DFT (r2SCAN) predicts that Mn2Ge in P63/mmc (remark: other calculations of this phase find no net moment) has a magnetic moment per formula unit of 5.84 μB. DFT (r2SCAN) predicts that CaCu5-type LaNi5 in P6/mmm has a magnetic moment per formula unit of 1.64 μB. r2SCAN+rVV10 predicts that LaInSe2 in Fd-3m has a magnetic moment per formula unit of 0.00 μB. DFT (r2SCAN) predicts that Al6TeO12 in R-3 has a magnetic moment per formula unit of 0.00 μB. HSEsol gives Co2AgCu in I-4m2 (remark: doubtful: the cells may be in different spin or electronic states, so their differences needn't come from the stated change; another spin order may be lower) a magnetic moment per formula unit of 3.95 μB. r2SCAN+U predicts that NaFe3O5 in Cmcm has a magnetic moment per formula unit of 0.00 μB. DFT (r2SCAN) predicts that CuHgBeAlTe4 in Pc has a magnetic moment per formula unit of 0.00 μB. DFT (r2SCAN) gives PoTe in P-3m1 a magnetic moment per formula unit of 0.00 μB. PBE+U predicts that K4Na5Fe3F18 in P-3m1 (remark: another spin order may be lower) has a magnetic moment per formula unit of 15.0 μB. DFT (r2SCAN) predicts that Na3ScV2O8 in Pnnm has a magnetic moment per formula unit of 0.00 μB. DFT (r2SCAN) gives Ta2V4Co3C3 in C2/c a magnetic moment per formula unit of 2.15 μB. PBEsol+SOC gives NbRhCo2Ni2 in Imm2 (remark: another spin order may be lower) a magnetic moment per formula unit of 3.35 μB. r2SCANh gives NaTmZnWO6 in P21 (remark: 4f moments left out) a magnetic moment per formula unit of 0.00 μB. DFT (r2SCAN) predicts that TaTeS in P21/m has a magnetic moment per formula unit of 0.00 μB. DFT (PBE) gives Cs2AgInCl6 double perovskite in Fm-3m a magnetic moment per formula unit of 0.00 μB. DFT (r2SCAN) predicts that PmPd6Bi in Fm-3m (remark: 4f moments left out) has a magnetic moment per formula unit of 0.00 μB.